Q: What does r²SCAN give for ScHf5 (P-62m)?
A: The volume of the conventional unit cell (Z = 1) is 134.7 Å³.

Q: What does PBEsol give for AuGaTe3 (P-1, no. 2)?
A: The volume of the unit cell is 288.4 Å³ and the number of formula units Z is 2.

Q: What does revPBE give for Au3Al2GaS6 (Cm, no. 8)?
A: The unit cell volume (24 atoms) is 593.1 Å³.

Task: estimate the r²SCAN+D4+SOC result for CsAcTe2 (P63/mmc, no. 194).
Answer: unit cell volume 367.6 Å³, number of atoms in the cell 8 and volume per atom 45.95 Å³

Task: estimate the r²SCAN+SOC result for ZnGaAlSeS2Te (P1, no. 1).
Answer: cell volume V (Z = 1) 170.0 Å³ and volume per atom 24.28 Å³

Task: estimate the PBEsol result for Rb2SrCdAs2 (P-4m2, no. 115).
Answer: unit cell volume (6 atoms) 195.5 Å³ and volume per atom 32.58 Å³

Task: estimate the SevenNet-0 (machine-learned potential) result for Zn6Se5O (Pm, no. 6).
Answer: volume of the conventional unit cell (12 atoms) 258.4 Å³

Q: What does PBE give for TaTi3Si2Ge2 (Pmmm, no. 47)?
A: The unit cell volume (8 atoms) is 126.1 Å³ and the volume per atom is 15.76 Å³.